Zr$_4$Ni$_2$N (Fd$\bar{3}$m, cubic) was studied in r2SCAN, where its 1D u$_{rms}$(Zr) at 298 K equals 0.082 Å, its 1D u$_{rms}$(Ni) at 298 K equals 0.122 Å and its 1D u$_{rms}$(N) at 298 K equals 0.069 Å.
ScRh3 (Pm-3m) was studied in r2SCAN, where its 1D u$_{rms}$(Sc) at 298 K equals 0.078 Å and its 1D u$_{rms}$(Rh) at 298 K equals 0.068 Å.
Within r²SCAN+rVV10, MnGeSe$_4$ (P2/m, monoclinic) is found to have a 1D u$_{rms}$(Mn) at 298 K of 0.097 Å, a 1D u$_{rms}$(Ge) at 298 K of 0.108 Å and a 1D u$_{rms}$(Se) at 298 K of 0.103 Å.
CaGaF$_5$ (C2/c, monoclinic) was studied in r2SCAN, where its 1D u$_{rms}$(Ca) at 298 K equals 0.086 Å, its 1D u$_{rms}$(Ga) at 298 K equals 0.077 Å and its 1D u$_{rms}$(F) at 298 K equals 0.139 Å.
Within r²SCAN+rVV10, CsAuO (I4/mmm, tetragonal) is found to have a 1D u$_{rms}$(Cs) at 298 K of 0.140 Å, a 1D u$_{rms}$(Au) at 298 K of 0.125 Å and a 1D u$_{rms}$(O) at 298 K of 0.138 Å.
Within r²SCAN+U, cobalt sesquioxide (Co$_2$O$_3$) (Pbca, orthorhombic) is found to have a 1D u$_{rms}$(Co) at 298 K of 0.044 Å and a 1D u$_{rms}$(O) at 298 K of 0.054 Å.
La$_2$TiS$_5$ (Pnma, orthorhombic) was studied in r2SCAN, where its 1D u$_{rms}$(La) at 298 K equals 0.080 Å, its 1D u$_{rms}$(Ti) at 298 K equals 0.083 Å and its 1D u$_{rms}$(S) at 298 K equals 0.086 Å.
Within r2SCAN, RbO$_2$H$_2$F (P$\bar{4}$2$_1$m, tetragonal) is found to have a 1D u$_{rms}$(Rb) at 298 K of 0.162 Å, a 1D u$_{rms}$(O) at 298 K of 0.188 Å, a 1D u$_{rms}$(H) at 298 K of 0.195 Å and a 1D u$_{rms}$(F) at 298 K of 0.180 Å.
Within r2SCAN, NiInCr$_4$S$_8$ (F$\bar{4}$3m, cubic) is found to have a 1D u$_{rms}$(Ni) at 298 K of 0.092 Å, a 1D u$_{rms}$(In) at 298 K of 0.083 Å, a 1D u$_{rms}$(Cr) at 298 K of 0.077 Å and a 1D u$_{rms}$(S) at 298 K of 0.080 Å.
Within r2SCAN, Be4Te3Se (P-4m2) is found to have a 1D u$_{rms}$(Be) at 298 K of 0.097 Å, a 1D u$_{rms}$(Te) at 298 K of 0.080 Å and a 1D u$_{rms}$(Se) at 298 K of 0.080 Å.
Rh$_2$VSn (I4/mmm, tetragonal) was studied in r2SCAN, where its 1D u$_{rms}$(Rh) at 298 K equals 0.074 Å, its 1D u$_{rms}$(V) at 298 K equals 0.071 Å and its 1D u$_{rms}$(Sn) at 298 K equals 0.069 Å.
Ba$_2$MgSe$_3$ (Pnma, orthorhombic) was studied in r²SCAN+rVV10, where its 1D u$_{rms}$(Ba) at 298 K equals 0.104 Å, its 1D u$_{rms}$(Mg) at 298 K equals 0.105 Å and its 1D u$_{rms}$(Se) at 298 K equals 0.104 Å.
Within r2SCAN, Ba$_2$Sb$_2$O$_7$ (Imma, orthorhombic) is found to have a 1D u$_{rms}$(Ba) at 298 K of 0.092 Å, a 1D u$_{rms}$(Sb) at 298 K of 0.055 Å and a 1D u$_{rms}$(O) at 298 K of 0.084 Å.
Within r²SCAN+U, Ni$_2$PdF$_6$ (P4$_2$/mnm, tetragonal) is found to have a 1D u$_{rms}$(Ni) at 298 K of 0.077 Å, a 1D u$_{rms}$(Pd) at 298 K of 0.076 Å and a 1D u$_{rms}$(F) at 298 K of 0.105 Å.
CaCoFeF$_6$ (P4$_2$nm, tetragonal) was studied in r²SCAN+U, where its 1D u$_{rms}$(Ca) at 298 K equals 0.099 Å, its 1D u$_{rms}$(Co) at 298 K equals 0.087 Å, its 1D u$_{rms}$(Fe) at 298 K equals 0.089 Å and its 1D u$_{rms}$(F) at 298 K equals 0.127 Å.
ZnV3O8 (Iba2) was studied in r²SCAN+U, where its 1D u$_{rms}$(Zn) at 298 K equals 0.086 Å, its 1D u$_{rms}$(V) at 298 K equals 0.069 Å and its 1D u$_{rms}$(O) at 298 K equals 0.098 Å.
Sc3AsSe2 (Immm) was studied in r2SCAN, where its 1D u$_{rms}$(Sc) at 298 K equals 0.090 Å, its 1D u$_{rms}$(As) at 298 K equals 0.076 Å and its 1D u$_{rms}$(Se) at 298 K equals 0.079 Å.
Within r2SCAN, Mg2HfO4 (Fd-3m) is found to have a 1D u$_{rms}$(Mg) at 298 K of 0.071 Å, a 1D u$_{rms}$(Hf) at 298 K of 0.060 Å and a 1D u$_{rms}$(O) at 298 K of 0.075 Å.
Zn$_3$CoO$_4$ (Pmn2$_1$, orthorhombic) was studied in r²SCAN+U, where its 1D u$_{rms}$(Zn) at 298 K equals 0.088 Å, its 1D u$_{rms}$(Co) at 298 K equals 0.086 Å and its 1D u$_{rms}$(O) at 298 K equals 0.086 Å.
double perovskite Ca$_2$AlTaO$_6$ was studied in r2SCAN, where its 1D u$_{rms}$(Ca) at 298 K equals 0.080 Å, its 1D u$_{rms}$(Al) at 298 K equals 0.058 Å, its 1D u$_{rms}$(Ta) at 298 K equals 0.051 Å and its 1D u$_{rms}$(O) at 298 K equals 0.074 Å.
NaTbP$_2$S$_6$ (P$\bar{1}$, triclinic) was studied in r2SCAN, where its 1D u$_{rms}$(Na) at 298 K equals 0.207 Å, its 1D u$_{rms}$(Tb) at 298 K equals 0.106 Å, its 1D u$_{rms}$(P) at 298 K equals 0.101 Å and its 1D u$_{rms}$(S) at 298 K equals 0.120 Å.
In$_5$S$_5$Br (Pmn2$_1$, orthorhombic) was studied in r2SCAN, where its 1D u$_{rms}$(In) at 298 K equals 0.145 Å, its 1D u$_{rms}$(S) at 298 K equals 0.114 Å and its 1D u$_{rms}$(Br) at 298 K equals 0.127 Å.
Within r²SCAN+rVV10, Ga$_2$TeSe$_2$ (Cc, monoclinic) is found to have a 1D u$_{rms}$(Ga) at 298 K of 0.113 Å, a 1D u$_{rms}$(Te) at 298 K of 0.108 Å and a 1D u$_{rms}$(Se) at 298 K of 0.123 Å.
Ca$_5$Cr$_3$O$_{12}$Cl (P6$_3$, hexagonal) was studied in r²SCAN+U, where its 1D u$_{rms}$(Ca) at 298 K equals 0.103 Å, its 1D u$_{rms}$(Cr) at 298 K equals 0.087 Å, its 1D u$_{rms}$(Cl) at 298 K equals 0.139 Å and its 1D u$_{rms}$(O) at 298 K equals 0.114 Å.
Within r²SCAN+rVV10, Cs$_2$Li$_2$ThTe$_4$ (C2/m, monoclinic) is found to have a 1D u$_{rms}$(Cs) at 298 K of 0.151 Å, a 1D u$_{rms}$(Li) at 298 K of 0.152 Å, a 1D u$_{rms}$(Th) at 298 K of 0.101 Å and a 1D u$_{rms}$(Te) at 298 K of 0.120 Å.
BaCu$_2$O$_4$ (I4$_1$/a, tetragonal) was studied in r2SCAN, where its 1D u$_{rms}$(Ba) at 298 K equals 0.091 Å, its 1D u$_{rms}$(Cu) at 298 K equals 0.076 Å and its 1D u$_{rms}$(O) at 298 K equals 0.096 Å.
Within r²SCAN+rVV10, 2H-tantalum diselenide (P6$_3$/mmc, hexagonal) is found to have a 1D u$_{rms}$(Ta) at 298 K of 0.080 Å and a 1D u$_{rms}$(Se) at 298 K of 0.084 Å.
Within r²SCAN+U, MnFeSbO$_6$ (P4$_2$nm, tetragonal) is found to have a 1D u$_{rms}$(Mn) at 298 K of 0.051 Å, a 1D u$_{rms}$(Fe) at 298 K of 0.060 Å, a 1D u$_{rms}$(Sb) at 298 K of 0.050 Å and a 1D u$_{rms}$(O) at 298 K of 0.070 Å.
BaFeSi$_4$O$_{10}$ (P2$_1$2$_1$2, orthorhombic) was studied in r²SCAN+U, where its 1D u$_{rms}$(Ba) at 298 K equals 0.114 Å, its 1D u$_{rms}$(Fe) at 298 K equals 0.090 Å, its 1D u$_{rms}$(Si) at 298 K equals 0.080 Å and its 1D u$_{rms}$(O) at 298 K equals 0.121 Å.
Within r2SCAN, beta-tungsten monoboride is found to have a 1D u$_{rms}$(W) at 298 K of 0.046 Å and a 1D u$_{rms}$(B) at 298 K of 0.062 Å.
Ba$_6$Os$_2$ON$_6$ (R$\bar{3}$, rhombohedral) was studied in r2SCAN, where its 1D u$_{rms}$(Ba) at 298 K equals 0.107 Å, its 1D u$_{rms}$(Os) at 298 K equals 0.083 Å, its 1D u$_{rms}$(O) at 298 K equals 0.109 Å and its 1D u$_{rms}$(N) at 298 K equals 0.118 Å.
Within r2SCAN, BaSc$_2$Si$_3$O$_{10}$ (P2$_1$/m, monoclinic) is found to have a 1D u$_{rms}$(Ba) at 298 K of 0.085 Å, a 1D u$_{rms}$(Sc) at 298 K of 0.068 Å, a 1D u$_{rms}$(Si) at 298 K of 0.065 Å and a 1D u$_{rms}$(O) at 298 K of 0.087 Å.